La4YMg (space group P4/mmm) by DFT (r2SCAN) -> σ$_{abs}$/V for a small spherical nanoparticle in water at λ = 400–700 nm 17 μm²/μm³, σ$_{abs}$/V for a small spherical nanoparticle in water at λ = 700–1350 nm 4.1 μm²/μm³
Y$_{2}$AgAu$_{4}$Al$_{3}$ (space group No. 115) by DFT (r2SCAN) -> σ$_{abs}$/V for a small spherical nanoparticle in water at λ = 400–700 nm 30 μm²/μm³, σ$_{abs}$/V for a small spherical nanoparticle in water at λ = 700–1350 nm 3.9 μm²/μm³
ScZr3Rh12 (space group P4/mmm) by DFT (r2SCAN) -> σ$_{abs}$/V for a small spherical nanoparticle in water at λ = 400–700 nm 13 μm²/μm³, σ$_{abs}$/V for a small spherical nanoparticle in water at λ = 700–1350 nm 2.9 μm²/μm³
Ba2Zn4Ga (space group P21/m) by DFT (r2SCAN) -> σ$_{abs}$/V for a small spherical nanoparticle in water at λ = 400–700 nm 19 μm²/μm³, σ$_{abs}$/V for a small spherical nanoparticle in water at λ = 700–1350 nm 5.6 μm²/μm³